Computed values

YbCoH4 in No. 63 was studied in DFT (r2SCAN), where its local magnetic moment on Yb equals -0.32 μB and its local magnetic moment on Co equals 1.06 μB. RbIO2F2 in Pca21 was studied in DFT (r2SCAN), where its electron–LO-phonon coupling constant α_e equals 6.36, its Frohlich coupling strength for holes equals 11.1 and its effective longitudinal optical phonon frequency equals 32 meV. Rb3ThU2O9 in No. 156 was studied in r²SCAN+U, where its magnetic moment equals 0.07 μ_B/atom. Ag2SiSe3 in No. 14 was studied in HSE06 + spin-orbit coupling, where its electrical conductivity per relaxation time σ/τ of the undoped material at 900 K equals 0.00024 ×10¹⁸ per Ω m s. ordered SrBr1.6Cl0.4 in No. 85 was studied in r²SCAN+rVV10 shifted to the HSE06 gap, where its photon energy hν at the 1 per micron onset of direct absorption equals 5.96 eV, its calculated offset of the absorption onset above the band gap equals 0.16 eV, its photon energy hν at the 10 per micron onset of direct absorption equals 6.47 eV, its direct absorption coefficient at 589 nm equals 0.00 per μm and its limiting efficiency of a 0.5-micrometre-thick solar cell based on the direct absorption spectrum equals 0.0 %. Within DFT (r2SCAN), Pt5GaSn in No. 123 is found to have a bulk modulus B of 197 GPa. Within DFT (PBEsol), InAu2Sb in P-6m2 is found to have a D(E) averaged from about 0.4 eV below to about 0.4 eV above E_F of 0.355 states/eV per atom. RhTeI in No. 12 was studied in r²SCAN+rVV10, where its volume per atom equals 27.9 Å³ per atom.